Simulation summary

Formula & Symmetry & System & Functional & Result \\
\hline
KPt5(20-21) surface & P6/mmm & - & r2SCAN meta-GGA & surface energy 1.30 J/m² \\
Zr4In3Al & P4/mmm & - & r2SCAN meta-GGA & states at the Fermi level 0.59 per eV per atom \\
Na2PoO2(OH)4 & C2/c & - & r²SCAN+rVV10 & hole mass (at 20° from c) 5.3 m_e; hole mass (at 20° from the normal to the bc plane) 31 m_e \\
orthorhombic silver indium sulfide & - & In-on-Ag antisite defect (In_{Ag}) & r²SCAN with HSE06 band edges & unpaired electrons (charge +2) 0.00; unpaired electrons (charge +1) 1; unpaired electrons (charge 0) 0.00 \\